First-principles data

| Formula | Symmetry | System | Method | Result |
|---|---|---|---|---|
| Ga<sub>4</sub>HgP<sub>4</sub>S | #160 | - | DFT (PBEsol) | lowest optical phonon at the zone centre (negative if imaginary) 29.00 cm⁻¹ |
| SnGaSb | #164 | uniaxially strained by +3% along [1-100], zero transverse strain | DFT (r2SCAN) | lowest optical phonon at the zone centre (negative if imaginary) 32.78 cm⁻¹ |
| Zn<sub>2</sub>CdMgO<sub>4</sub> | #156 | - | PET-OMat-S+D3(BJ) (machine-learned potential) | lowest optical phonon at the zone centre (negative if imaginary) 49.67 cm⁻¹; mean lattice thermal conductivity at 300 K 13.54 W/(m K); lattice thermal conductivity across the c axis at 300 K 17.10 W/(m K); lattice thermal conductivity along the c axis at 300 K 6.406 W/(m K); mean lattice thermal conductivity at 300 K with a single isotope of each element 14.40 W/(m K) |
| strontium peroxide | #71 | ε_[100] = +1%, uniaxial | DFT (r2SCAN) | lowest optical phonon at the zone centre (negative if imaginary) 182.6 cm⁻¹ |
| CuIn3N2S2 | P-4m2 | - | DFT (r2SCAN) | lowest optical phonon at the zone centre (negative if imaginary) 62.54 cm⁻¹ |
| Sc<sub>3</sub>CuAs<sub>2</sub>Te<sub>2</sub> | #115 | - | hybrid DFT (HSE06) | lowest optical phonon at the zone centre (negative if imaginary) 33.86 cm⁻¹ |
| Ga<sub>4</sub>InP<sub>2</sub>As<sub>3</sub> | #160 | - | GFN1-xTB (tight binding) | lowest optical phonon at the zone centre (negative if imaginary) 32.03 cm⁻¹ |
| ilmenite lithium niobate | - | -2% (11-20) biaxial strain | DFT (r2SCAN) | lowest optical phonon at the zone centre (negative if imaginary) 176.8 cm⁻¹ |
| In<sub>3</sub>As<sub>2</sub> | #166 | - | DFT (PBEsol) | lowest optical phonon at the zone centre (negative if imaginary) 62.63 cm⁻¹ |
| In<sub>2</sub>Sc<sub>6</sub>N | #225 | - | DFT (PBEsol) | lowest optical phonon at the zone centre (negative if imaginary) 106.6 cm⁻¹ |
| ZnRh<sub>3</sub>Ag<sub>2</sub> | #123 | using the Ag<sub>2</sub>Cu<sub>3</sub>Zn cell parameters | DFT (PBEsol) | lowest optical phonon at the zone centre (negative if imaginary) 98.00 cm⁻¹ |
| Zr<sub>2</sub>NbC | #63 | - | DFT (r2SCAN) | lowest optical phonon at the zone centre (negative if imaginary) 68.72 cm⁻¹ |